Formula & Space group & Theory & Result \\
\hline
KYHf$_2$O$_6$ & Amm2 & MACE-MPA-0 (machine-learned potential) & conventional cell volume (Z = 2) 280.8 Å³ \\
Ag4 Al1 Tm1 & R3m, #160 & r2SCAN & unit-cell volume (hexagonal axes, 18 atoms) 331.7 Å³ \\
VFe5S8 & Pm & PBEsol & unit cell volume 206.4 Å³; number of formula units Z 1; volume per atom 14.75 Å³ \\
ScOsP & P-62m & r2SCAN & conventional cell volume 134.5 Å³; number of atoms in the cell 9 \\
RbInS$_2$ & R-3m & PET-OMat-S (machine-learned potential) & cell volume V (hexagonal axes) 313.3 Å³; number of atoms in the cell 12; volume per atom 26.11 Å³ \\
Er2ZrS5 & Pnma & r2SCAN & unit cell volume (32 atoms) 639.7 Å³ \\
Hf$_3$AlC$_2$ MAX phase & - & r2SCAN & unit-cell volume 182.9 Å³; number of atoms in the cell 12 \\
Mg$_5$S$_4$Te & I-4m2 & PBEsol+D3 & cell volume V 486.3 Å³; number of formula units Z 2 \\
Li2CdZnP2 & R3m & PBEsol & unit cell volume (hexagonal axes) 302.8 Å³; number of atoms in the cell 18 \\
Cu$_3$AgIn$_5$ & I-4m2 & PBEsol & cell volume V (18 atoms) 356.0 Å³ \\
CdZn$_2$S$_2$Te & P3m1 & PBE & conventional cell volume 151.3 Å³; number of formula units Z 1 \\
Cr2Co5Ni & I4/mmm & PET-OMat-S (machine-learned potential) & volume of the conventional unit cell 172.8 Å³; number of atoms in the cell 16 \\
MgCuP & F-43m & OFR2 & unit cell volume 192.0 Å³; number of formula units Z 4 \\
C12H12N2O8U & P-1 & r²SCAN+rVV10 & unit cell volume 339.1 Å³; number of formula units Z 1 \\
Co2Pb5 & R-3m & HSE06 & unit-cell volume (hexagonal axes) 491.7 Å³; number of atoms in the cell 21 \\
BaCaTi$_2$O$_6$ & P4/mmm & rigid-ion Morse (force field) & unit cell volume (10 atoms) 121.1 Å³ \\